DFT results

compound	symmetry	method	unit cell volume [Å³]	number of formula units Z
LaOBiTe2	P4/nmm	SevenNet-l3i5+D3(BJ) (machine-learned potential)	282.6	2